Calculations on Nd4O4Se3 (Amm2) with r2SCAN meta-GGA yield an electron density of states mass of 0.73 m_e, an effective density of conduction states at 300 K of 1.6e+19 per cm³, a distance to the next conduction band of 1.33 eV, a hole mass of 0.66 m_e, a hole density of states mass of 1.3 m_e and an effective density of valence states at 300 K of 3.7e+19 per cm³.